Computed values

GeSeS in P21/c, No. 14; DFT-HSE06; calculated band gap Eg 2.90 eV
HgZn2Te3 in Imm2, No. 44, (010) slab, 19.7-Å-thick slab; HISS+SOC; calculated band gap Eg 1.68 eV